Simulation summary

[r²SCAN] tetragonal Fe5Ga2Si (space group I4/mmm): unit cell volume = 195.7 Å³, number of formula units Z = 2
[PET-OMat-S (machine-learned potential)] rhombohedral PbLaFe2O6 (space group R32): conventional cell volume (hexagonal axes) = 372.4 Å³, number of formula units Z = 3
[r²SCAN] SrScIn2 (space group Pmma): conventional cell volume (Z = 2) = 217.1 Å³
[r²SCAN] orthorhombic BaSr8MgLa2 (space group Imm2): cell volume V = 1191 Å³, number of formula units Z = 2
[PET-OMat-S (machine-learned potential)] tetragonal Ni2CuIn (space group P4/mmm): unit cell volume (Z = 1) = 53.21 Å³, volume per atom = 13.30 Å³
[GGA-PBEsol] PbClF (space group F-43m): unit cell volume (12 atoms) = 274.6 Å³
[LDA] hexagonal gallium telluride: conventional cell volume = 234.2 Å³, number of formula units Z = 4
[r2SCAN+SOC] rhombohedral HgIn (space group R-3m): volume of the conventional unit cell (hexagonal axes) = 151.4 Å³, number of formula units Z = 3
[GGA-PBEsol] monoclinic ScFePt2 (space group C2/m): volume of the conventional unit cell = 118.7 Å³, number of formula units Z = 2, volume per atom = 14.84 Å³
[PBE+U] rhombohedral Cu2CoNiF6 (space group R-3): volume of the unit cell (hexagonal axes) = 355.8 Å³, number of formula units Z = 3, volume per atom = 11.86 Å³
[PBE+U] triclinic Na6PtV2F18 (space group P1): unit cell volume = 398.2 Å³, number of formula units Z = 1, volume per atom = 14.75 Å³
[r²SCAN] monoclinic TlIn3S5 (space group C2/m): volume of the conventional unit cell (Z = 4) = 875.5 Å³
[GGA-PBE] monoclinic GeSi2 (space group C2/m): unit cell volume = 516.9 Å³, number of atoms in the cell = 24, volume per atom = 21.54 Å³
[PBE0-1/3+SOC] MgBe2SeS2 (space group Cc): cell volume V (24 atoms) = 423.8 Å³
[r2SCAN+rVV10] trigonal Li2ZrCl6 (lithium zirconium chloride) (space group P-31m): cell volume = 201.2 Å³, number of atoms in the cell = 9
[r²SCAN] monoclinic CuSn2Sb3 (space group Cc): unit cell volume (24 atoms) = 761.8 Å³